formula & space group & method & result \\
\hline
Ca3AgGa3Sn2 & P-62m & r²SCAN & energy above the convex hull 81 meV atom⁻¹; crystal binding energy relative to isolated atoms 3.19 eV/atom; N(E$_F$) 0.22 per eV per atom; band value of the electronic specific heat coefficient 4.59 mJ/(mol K²); theoretical density 5.31 g/cc; ΔH$_f$ (incl. SOC) -0.507 eV/atom \\
AuIrSr$_2$N & P4/mmm & r²SCAN & energy above the convex hull 0.0 meV atom⁻¹; crystal binding energy relative to isolated atoms 4.57 eV/atom; N(E$_F$) 0.36 per eV per atom; band value of the electronic specific heat coefficient 4.30 mJ/(mol K²); theoretical density 8.70 g/cc; ΔH$_f$ (incl. SOC) -0.776 eV/atom \\
CoMnNbTi & P4mm & r²SCAN & energy above the convex hull 70 meV atom⁻¹; crystal binding energy relative to isolated atoms 4.93 eV/atom; N(E$_F$) 0.67 per eV per atom; band value of the electronic specific heat coefficient 6.32 mJ/(mol K²); theoretical density 7.68 g/cc \\
In$_2$Rh$_3$Zr & Cmmm & r²SCAN & energy above the convex hull 26 meV atom⁻¹; crystal binding energy relative to isolated atoms 5.19 eV/atom; N(E$_F$) 0.50 per eV per atom; band value of the electronic specific heat coefficient 7.08 mJ/(mol K²); theoretical density 10.35 g/cc \\
In$_5$Ca$_4$ & P6$_3$/mmc & r²SCAN & energy above the convex hull 143 meV atom⁻¹; crystal binding energy relative to isolated atoms 2.70 eV/atom; N(E$_F$) 0.50 per eV per atom; band value of the electronic specific heat coefficient 10.53 mJ/(mol K²); theoretical density 4.52 g/cc \\
AuNiCaSi$_2$ & I-4m2 & r²SCAN & energy above the convex hull 105 meV atom⁻¹; crystal binding energy relative to isolated atoms 4.43 eV/atom; N(E$_F$) 0.50 per eV per atom; band value of the electronic specific heat coefficient 5.85 mJ/(mol K²); theoretical density 6.89 g/cc; ΔH$_f$ (incl. SOC) -0.549 eV/atom \\
SnGa$_3$Ir$_4$La$_2$ & P-4m2 & r²SCAN & energy above the convex hull 14 meV atom⁻¹; crystal binding energy relative to isolated atoms 5.59 eV/atom; N(E$_F$) 0.51 per eV per atom; band value of the electronic specific heat coefficient 12.0 mJ/(mol K²); theoretical density 11.6 g/cc; ΔH$_f$ (incl. SOC) -0.762 eV/atom \\
Ru$_3$Pa$_2$Si & R-3m & r²SCAN & energy above the convex hull 0.0 meV atom⁻¹; crystal binding energy relative to isolated atoms 6.77 eV/atom; N(E$_F$) 1.04 per eV per atom; band value of the electronic specific heat coefficient 14.64 mJ/(mol K²); theoretical density 12.88 g/cc; ΔH$_f$ (incl. SOC) -0.741 eV/atom \\
Hf$_2$PN & P6$_3$/mmc & r²SCAN & energy above the convex hull 109 meV atom⁻¹; crystal binding energy relative to isolated atoms 6.79 eV/atom; N(E$_F$) 0.12 per eV per atom; band value of the electronic specific heat coefficient 1.12 mJ/(mol K²); theoretical density 11.47 g/cc; ΔH$_f$ (incl. SOC) -1.565 eV/atom \\
CuInGaO4 & R3m & r²SCAN & energy above the convex hull 79 meV atom⁻¹; crystal binding energy relative to isolated atoms 4.48 eV/atom; N(E$_F$) 0.10 per eV per atom; band value of the electronic specific heat coefficient 1.68 mJ/(mol K²); theoretical density 6.42 g/cc \\
CuNi$_6$W & P4/mmm & r²SCAN & energy above the convex hull 12 meV atom⁻¹; crystal binding energy relative to isolated atoms 5.00 eV/atom; N(E$_F$) 0.60 per eV per atom; band value of the electronic specific heat coefficient 11.28 mJ/(mol K²); theoretical density 11.19 g/cc; ΔH$_f$ (incl. SOC) -0.024 eV/atom \\
MgMn5Pd6 & Cmmm & r²SCAN & energy above the convex hull 15 meV atom⁻¹; crystal binding energy relative to isolated atoms 4.10 eV/atom; N(E$_F$) 0.15 per eV per atom; band value of the electronic specific heat coefficient 4.3 mJ/(mol K²); theoretical density 8.71 g/cc \\
Al$_5$Pt$_2$Ba & Immm & r²SCAN & energy above the convex hull 0.0 meV atom⁻¹; crystal binding energy relative to isolated atoms 4.79 eV/atom; N(E$_F$) 0.27 per eV per atom; band value of the electronic specific heat coefficient 5.20 mJ/(mol K²); theoretical density 6.88 g/cc; ΔH$_f$ (incl. SOC) -0.860 eV/atom \\
Pd$_2$AgTe$_4$ & Fd-3m & r²SCAN+rVV10 & energy above the convex hull 72 meV atom⁻¹; crystal binding energy relative to isolated atoms 3.38 eV/atom; N(E$_F$) 0.59 per eV per atom; band value of the electronic specific heat coefficient 9.80 mJ/(mol K²); theoretical density 7.45 g/cc; ΔH$_f$ (incl. SOC) -0.224 eV/atom \\
BiAu$_2$Ag$_5$ & Immm & r²SCAN & energy above the convex hull 105 meV atom⁻¹; crystal binding energy relative to isolated atoms 2.88 eV/atom; N(E$_F$) 0.28 per eV per atom; band value of the electronic specific heat coefficient 5.36 mJ/(mol K²); theoretical density 12.33 g/cc; ΔH$_f$ (incl. SOC) 0.065 eV/atom \\
NiLa$_4$Sb & P2$_1$/m & r²SCAN & energy above the convex hull 70 meV atom⁻¹; crystal binding energy relative to isolated atoms 4.40 eV/atom; N(E$_F$) 0.77 per eV per atom; band value of the electronic specific heat coefficient 10.86 mJ/(mol K²); theoretical density 6.34 g/cc; ΔH$_f$ (incl. SOC) -0.583 eV/atom \\